## cubic MgLi3 [Fm-3m]
LDA results
unit cell volume: 302.2 Å³
number of atoms in the cell: 16